DFT results

HfZr2Ti3Nb3Pd3 (Cmm2) / r²SCAN / mean bond length at the Zr site for 14-fold coordination: 3.068 angstrom